Simulation summary

Q: What does DFT (r2SCAN) give for ScZrCSe (space group No. 186)?
A: The formation enthalpy is -1.38 eV per atom.